Computed values

Crystal & Space group & Case & Functional & Electronic density of states near the Fermi level (within about 0.4 eV) [states/eV per atom] \\
\hline
scandium titanium oxide (Sc3TiO2) & P6_3/mmc, hexagonal & under an applied pressure of 6 GPa & LAK & 0.526 \\